DFT results

Task: estimate the DFT (r2SCAN) result for Ca2Pb3(AsO4)3Cl (P63/m).
Answer: density of states effective mass for electrons 2.5 m_0, effective density of states in the conduction band at room temperature 9.8e+19 cm⁻³, energy of the next conduction band above the lowest one 0.10 eV, m_h 2.0 m_0, hole DOS mass m_dh 3.9 m_0 and effective DOS N_v (T = 300 K) 1.9e+20 cm⁻³

Q: What does r2SCAN with HSE06 band edges give for O_P in In1 P3 Si1 (Pnma, orthorhombic) (site 4c at 0.13 0.25 0.1, in the growth that favours it most)?
A: The formation energy with the Fermi level at midgap is 2.00 eV.

Q: What does r2SCAN+rVV10 give for amorphous Ga2O3/In2O3-doped SnO2 (9.8 mol% Ga2O3 and 5.8 mol% In2O3) (remark: a learned potential made the glass)?
A: The harmonic heat capacity at 100 K is 0.160 J/g·K, the harmonic heat capacity at 150 K is 0.240 J/g·K, the harmonic heat capacity at 200 K is 0.303 J/g·K, the harmonic heat capacity at 250 K is 0.350 J/g·K, the harmonic heat capacity at room temperature is 0.385 J/g·K and the harmonic heat capacity at 400 K is 0.430 J/g·K.

Q: What does DFT (r2SCAN) give for the Cu_i–C_O pair in alpha-Al2O3 (R-3c, rhombohedral) (remark: the host may rearrange around C_O–Cu_i(+3); a level of C_O–Cu_i may be missing)?
A: The binding energy for (C_O–Cu_i)^{•••} from C_O^{••} + Cu_i^{•} (isolated defects minus complex) is 1.08 eV.

Q: What does DFT (r2SCAN) give for Au1 In2 Sr1 (P21/m, monoclinic)?
A: The absorption cross section per unit volume of a small sphere in water from 400 to 700 nm is 15 μm²/μm³ and the absorption cross section per unit volume of a small sphere in water from 700 to 1350 nm is 4.4 μm²/μm³.

Q: What does r2SCAN+U give for K1 O8 S2 V1 (C2/m, monoclinic)?
A: The hull distance is 0.0 meV/atom and the mass density is 2.82 g/cc.

Task: estimate the DFT (r2SCAN) result for Ba1 H3 Rh1 (C2221, orthorhombic).
Answer: hull distance 25 meV/atom, energy of cohesion 3.46 eV/atom and mass density 5.53 g/cc

Task: estimate the DFT (r2SCAN) result for Rh1 Sc2 Zr1 (Imm2, orthorhombic).
Answer: ε′(633 nm) -1.8 and ε_2 at 633 nm 18

Q: What does DFT (r2SCAN) give for Mg2Au4AlSn (R-3m)?
A: The 5p-projected electron count per Sn site in the occupied bands is 3.4 and the E_F-referenced center of mass of the occupied Sn 5p partial DOS is -3.76 eV.

Q: What does r2SCAN+U give for Co2 Cu1 H1 O4 (P321, trigonal)?
A: The theoretical E_g (direct) is 2.24 eV.

Q: What does hybrid DFT (HSE06) give for wurtzite MnTe (P63mc) (+2% biaxial strain in the (10-10) plane) (remark: not the ground state)?
A: The magnetic moment per atom is 2.50 μB per atom.

Task: estimate the r2SCAN+U shifted to the HSE06 gap result for Co1 Cr3 O24 P6 Te2 (P1, triclinic).
Answer: refractive index at 589 nm in a direction 4° from the a axis 1.91, refractive index n at 29° from [010] (λ = 589 nm) 1.93 and n(589 nm) nearly ⊥ ab 2.09